Calculated properties

r²SCAN run on D03 WTa3 in Fm-3m finished: width of the photon-energy interval showing hyperbolic behaviour = 0.00 eV, chroma C* = 1, CIELAB lightness = 73.4, a* = 0.00, b* = -1, smallest principal plasma frequency ħω_p = 8.36 eV
r²SCAN run on AlLa2Br3 in P-3m1 finished: width of the photon-energy interval showing hyperbolic behaviour = 0.02 eV, chroma C* = 21, CIELAB lightness = 56, a* = 11, b* = 18, smallest principal plasma frequency ħω_p = 0.01 eV
r2SCAN+rVV10 run on MgHo2 in Cmcm finished: width of the photon-energy interval showing hyperbolic behaviour = 0.00 eV, chroma C* = 3, CIELAB lightness = 80, a* = -2, b* = -2, smallest principal plasma frequency ħω_p = 2.36 eV